compound & symmetry & method & result \\
\hline
FePd & P4/mmm, #123 & r²SCAN & unit-cell volume 109.4 Å³; number of atoms in the cell 8; volume per atom 13.68 Å³ \\
HfTi3Si2Ge2 & Pm, #6 & PBEsol & unit-cell volume (8 atoms) 125.2 Å³ \\
Mg2HgF6 & P-31m & r²SCAN & unit-cell volume (9 atoms) 114.2 Å³ \\
V4O9 & C2/m, #12 & r2SCAN+D4 & unit-cell volume 618.3 Å³; number of formula units Z 4; volume per atom 11.89 Å³ \\
orthorhombic SiSe2 & - & r2SCAN+rVV10 & unit-cell volume (12 atoms) 335.0 Å³ \\
KNaCdSe2 & I-4m2, #119 & r2SCAN+D3(BJ) & unit-cell volume (10 atoms) 273.8 Å³; volume per atom 27.38 Å³ \\
Cd2Zn2STe3 & Amm2 & Stillinger-Weber (force field) & unit-cell volume 458.1 Å³; number of atoms in the cell 16 \\
OsIr3 & Cmmm & HSEsol+SOC & unit-cell volume (8 atoms) 109.9 Å³ \\
antifluorite Li2Se & Fm-3m & PBEsol & unit-cell volume 210.3 Å³; number of formula units Z 4 \\
CaLa2Cu6 & P6/mmm, #191 & r²SCAN & unit-cell volume 182.5 Å³; number of formula units Z 1 \\
Cu2CdSnSTe3 & Cm & r²SCAN & unit-cell volume 444.1 Å³; number of formula units Z 2 \\
Pd2SiGeS8 & P-1 & SCAN+rVV10 & unit-cell volume (12 atoms) 227.1 Å³; volume per atom 18.93 Å³ \\